DD-r²SCANH gives O8SmTlW2 (C2/c) (remark: 4f levels left out) a computed band gap of 5.05 eV. HSE06 hybrid DFT predicts that CaIn2N2 (R-3m) has a computed band gap of 0.00 eV.